| Crystal | Symmetry | Theory | Remark | Total magnetic moment [μB per formula unit] |
|---|---|---|---|---|
| Na$_{2}$MnO$_{3}$ (sodium manganese oxide) | C2/m, monoclinic | hybrid DFT (HSE06) | - | 0.00 |
| NbV2Ru3 | P4/mmm | DFT (r2SCAN) | - | 0.00 |
| HfMnCo intermetallic | Imma, orthorhombic | DFT (r2SCAN) | not the ground state | 2.71 |
| SrLaBr5 | P21/c | DFT (r2SCAN) | - | 0.00 |
| TaNbO$_{5}$ (tantalum niobium oxide) | Pnma, orthorhombic | DFT (r2SCAN) | - | 0.00 |
| EuNi$_{3}$ intermetallic | R$\bar{3}$m, rhombohedral | PBEsol+U | another spin order may be lower | 6.84 |
| orthorhombic RbTaNb12O33 | Pmmm, No. 47 | DFT (r2SCAN) | - | 0.00 |
| NdGeSi | Imma, orthorhombic | DFT (r2SCAN) | 4f moments left out | 0.00 |
| ErNiIn | P-62m | DFT (r2SCAN) | 4f moments left out | 0.00 |
| double perovskite Sr$_{2}$CeIrO$_{6}$ | - | DFT (r2SCAN) | the magnetic order is undecided | 1.0 |
| Zr$_{3}$CoGe$_{3}$ (zirconium cobalt germanide) | C2/m, monoclinic | DFT (r2SCAN) | - | 0.00 |
| V$_{3}$Al intermetallic | P2$_{1}$/m, monoclinic | DFT (r2SCAN) | - | 0.00 |
| ZrTiAg$_{4}$ intermetallic | P4/mmm, tetragonal | DFT (r2SCAN) | - | 0.2 |
| C$_{10}$H$_{6}$Br$_{4}$Cl$_{2}$CoN$_{2}$ | P$\bar{4}$b2, tetragonal | r²SCAN+rVV10 | - | 0.00 |
| Chevrel-phase MgMo$_{3}$Se$_{4}$ | P$\bar{1}$, triclinic | r²SCANh | - | 0.00 |
| Sr$_{2}$CaTeO$_{6}$ | P2$_{1}$/c, monoclinic | DFT (r2SCAN) | - | 0.00 |
| LaLuCd$_{2}$ intermetallic | Fm$\bar{3}$m, cubic | DFT (r2SCAN) | - | 0.00 |
| BaCdSi (barium cadmium silicide) | P4/nmm, tetragonal | r²SCAN+rVV10 | - | 0.00 |
| Th$_{2}$Ni$_{2}$I (thorium nickel iodide) | P6$_{3}$/mmc, hexagonal | r²SCAN+rVV10 | - | 0.00 |
| AgAl$_{3}$As$_{2}$Te$_{2}$ | P$\bar{4}$m2, tetragonal | r²SCAN+rVV10 | - | 0.00 |
| MnI$_{2}$ (manganous iodide) | C2/m, monoclinic | r²SCAN+D3(BJ) | - | 0.00 |
| CoNi$_{3}$Pt$_{2}$ intermetallic | Pm, monoclinic | DFT (r2SCAN) | - | 5.06 |
| α-manganese(II) molybdate | C2/m, monoclinic | BEEF-vdW | in its own antiferromagnetic order | 0.00 |
| SrYSi4N7 | P63mc | hybrid DFT (HSE06) | - | 0.00 |